{"compound": "FeV3", "space_group": "Pm-3n, #223", "method": "r2SCAN meta-GGA", "shear elastic modulus [GPa]": 88.2, "Young's modulus E [GPa]": 228, "Poisson's ratio": 0.29, "ρ [g cm⁻³]": 6.94, "bulk modulus (K) [GPa]": 184, "universal anisotropy index (5G_V/GR + KV/KR − 6)": 0.54}
{"compound": "GaAg3Mg2", "space_group": "P2/m, #10", "method": "r2SCAN meta-GGA", "shear elastic modulus [GPa]": 24.3, "Young's modulus E [GPa]": 65.7, "Poisson's ratio": 0.35, "ρ [g cm⁻³]": 7.00, "bulk modulus (K) [GPa]": 74.5, "universal anisotropy index (5G_V/GR + KV/KR − 6)": 4.8}
{"compound": "ZnMgBa3", "space_group": "Cmcm, #63", "method": "r2SCAN meta-GGA", "shear elastic modulus [GPa]": 9.4, "Young's modulus E [GPa]": 23.0, "Poisson's ratio": 0.22, "ρ [g cm⁻³]": 3.83, "bulk modulus (K) [GPa]": 13.6, "universal anisotropy index (5G_V/GR + KV/KR − 6)": 0.09}
{"compound": "VTiO3", "space_group": "R-3, #148", "method": "r2SCAN meta-GGA", "shear elastic modulus [GPa]": 90, "Young's modulus E [GPa]": 236}
{"compound": "C24H26N4Ni2O16", "space_group": "P-1, #2", "method": "r2SCAN+rVV10", "shear elastic modulus [GPa]": 7.0, "Young's modulus E [GPa]": 18.8, "Poisson's ratio": 0.34, "ρ [g cm⁻³]": 1.83, "bulk modulus (K) [GPa]": 15.1, "universal anisotropy index (5G_V/GR + KV/KR − 6)": 6.9}
{"compound": "Pt4PdNb5", "space_group": "P4/mmm, #123", "method": "r2SCAN meta-GGA", "shear elastic modulus [GPa]": 114, "Young's modulus E [GPa]": 294, "Poisson's ratio": 0.29, "ρ [g cm⁻³]": 13.9, "bulk modulus (K) [GPa]": 238, "universal anisotropy index (5G_V/GR + KV/KR − 6)": 1.1}
{"compound": "In5P3S3", "space_group": "Pmm2", "method": "r2SCAN+rVV10", "shear elastic modulus [GPa]": 17.6, "Young's modulus E [GPa]": 46.4, "Poisson's ratio": 0.32, "ρ [g cm⁻³]": 4.39, "bulk modulus (K) [GPa]": 42.4, "universal anisotropy index (5G_V/GR + KV/KR − 6)": 2.9}
{"compound": "Th2Pd", "space_group": "I4/mcm", "method": "r2SCAN meta-GGA", "shear elastic modulus [GPa]": 21, "Young's modulus E [GPa]": 58}
{"compound": "Ge3Te2Se", "space_group": "P-3m1, #164", "method": "r2SCAN+rVV10", "shear elastic modulus [GPa]": 48.6, "Young's modulus E [GPa]": 114, "Poisson's ratio": 0.18, "ρ [g cm⁻³]": 6.21, "bulk modulus (K) [GPa]": 58.9, "universal anisotropy index (5G_V/GR + KV/KR − 6)": 1.3}
{"compound": "NiPdPtAl", "space_group": "Pmmm", "method": "r2SCAN meta-GGA", "shear elastic modulus [GPa]": 87.5, "Young's modulus E [GPa]": 230, "Poisson's ratio": 0.31, "ρ [g cm⁻³]": 12, "bulk modulus (K) [GPa]": 206, "universal anisotropy index (5G_V/GR + KV/KR − 6)": 0.94}
{"compound": "MoCaSr2O6", "space_group": "P2_1/c, #14", "method": "r2SCAN meta-GGA", "shear elastic modulus [GPa]": 63.1, "Young's modulus E [GPa]": 162, "Poisson's ratio": 0.29, "ρ [g cm⁻³]": 4.90, "bulk modulus (K) [GPa]": 126, "universal anisotropy index (5G_V/GR + KV/KR − 6)": 0.20}
{"compound": "Mo2Ti2N3", "space_group": "I4/mmm, #139", "method": "r2SCAN meta-GGA", "shear elastic modulus [GPa]": 178, "Young's modulus E [GPa]": 445}